Computed values

Compound; Space group; Method; Computed band gap [eV]
ordered Hf0.25Ti0.5Zr0.25N; P3m1, trigonal; HISS; 0.0